Calculated properties

La6NbNi in P21/m by r²SCAN (remark: the magnetic order is undecided) → net moment per formula unit 0.53 μB
As7In4Rb9 in Cmce, #64 by r2SCAN+rVV10 → net moment per formula unit 0.00 μB
ClF2GeNa in P21/m, #11 by r2SCAN+rVV10 → net moment per formula unit 0.00 μB
O6SbTaTi in P-1, #2 by r2SCANh → net moment per formula unit 0.00 μB
TiOF in Pmmn by rev-vdW-DF2 → net moment per formula unit 0.00 μB
TaNb2MoCo8 in P3m1 by GGA-PBE (remark: another spin order may be lower) → net moment per formula unit 5.71 μB
Bi3La2SnZn in P-4m2, #115 by GGA-PBEsol → net moment per formula unit 0.00 μB
Br4Fr2Mn in P21/m, #11 by r2SCAN+U+rVV10 → net moment per formula unit 0.00 μB
CrF2LiO8P2V in P1, #1 by r2SCAN+U → net moment per formula unit 4.00 μB
Si4VW in Amm2, #38 by GGA-PBE (remark: another spin order may be lower) → net moment per formula unit 0.54 μB
Co4CrHf5 in P4/mmm, #123 by r²SCAN (remark: another spin order may be lower) → net moment per formula unit 5.24 μB
ScHf2B2N2 in R-3m by optB86b-vdW → net moment per formula unit 0.00 μB